Computed values

crystal	space group	theory	result
Ta2MoAu	Fm-3m, no. 225	r2SCAN+rVV10	mass density 15.98 g/cm³; cohesive energy (E_coh) 6.58 eV per atom; Fermi-level density of states 0.61 per eV per atom
Hf3Co2RhAs3	P3m1, no. 156	DFT-r2SCAN	mass density 10.76 g/cm³; cohesive energy (E_coh) 5.62 eV per atom
RbNaMn2O4	Pmn21	r2SCAN+U+rVV10	mass density 4.69 g/cm³; formation energy ΔE_cp relative to the most competing phases 45 meV per atom
CaGa2Se2S2	Cccm, no. 66	DFT-r2SCAN	mass density 3.98 g/cm³; cohesive energy (E_coh) 3.90 eV per atom
tripotassium orthovanadate	I-43m, no. 217	r2SCAN+rVV10	mass density 2.83 g/cm³; formation energy ΔE_cp relative to the most competing phases 67 meV per atom; cohesive energy (E_coh) 4.72 eV per atom
Hf2Zr3P2Te4	R-3m, no. 166	r2SCAN+rVV10	mass density 7.79 g/cm³; formation energy ΔE_cp relative to the most competing phases -6 meV per atom; cohesive energy (E_coh) 5.63 eV per atom; Fermi-level density of states 0.25 per eV per atom
Cu2BeSiTe4	I-42m	DFT-r2SCAN	mass density 5.58 g/cm³; formation energy ΔE_cp relative to the most competing phases 31 meV per atom; cohesive energy (E_coh) 3.35 eV per atom
Cs2ThBr6	P-3m1, no. 164	r2SCAN+rVV10	mass density 4.79 g/cm³; formation energy ΔE_cp relative to the most competing phases -74 meV per atom; cohesive energy (E_coh) 3.96 eV per atom